Calculated properties

Ag2TeO3 (space group P2_1/c) was studied in r2SCAN+SOC, where its bandgap (r2SCAN, SOC included) equals 2.01 eV. BaLaFe3O7 (space group P2_1) was studied in r2SCAN+U, where its density ρ equals 4.99 g/cm^3 and its energy relative to the most stable decomposition products equals 47 meV per atom. Within PBE0, skutterudite RhSb3 is found to have a compression modulus of 105 GPa. Experimentally, RhSb3 (Im-3) has a bulk modulus of 95 GPa (skutterudite). CoPtPd2 (space group I-4m2) (at the lattice parameters of CoPtNi2) was studied in r²SCAN, where its electron spin polarization in an energy window around EF equals -44.12 % and its maximum site-projected spin moment equals 2.068 μB. Within r2SCAN+U, Cu2VO3 (space group C2/m) (remark: the magnetic order is undecided) is found to have a maximum local moment m_max of 0.83 μB, a magnetization of 0.16 T and an energy change from FM to the most stable non-FM ordering of 0.0 meV per magnetic atom. Mn2IrIn (space group F-43m) was studied in SevenNet-l3i5 (machine-learned potential), where its enthalpy of formation equals -0.01 eV per atom. La2Si2O7(001) (P2_1/c) grown on LaCuOS(001) (P4/nmm) was studied in r2SCAN+rVV10 with HSE06 band edges, where its valence band offset (La2Si2O7 relative to LaCuOS) equals -2.94 eV and its conduction band offset (La2Si2O7 relative to LaCuOS) equals 1.15 eV. SrPd5Ag7 (space group Imm2) was studied in r²SCAN, where its bare intraband plasma frequency ħω_p equals 4.33 eV, its minimum principal-axis bare plasma energy ħω_p,min equals 4.05 eV, its lowest volume plasmon energy Ep equals 7.52 eV, its plasmonic figure of merit −ε′/ε″ at 633 nm equals 0.44, its αs (opaque sample) equals 36 % and its daylight transmittance of a 10 nm film equals 34 %.